Calculated properties

Crystal, Symmetry, Theory, Unit cell volume [Å³], Number of formula units Z
CuC2N3, Cmcm, rev-vdW-DF2, 326.4, 4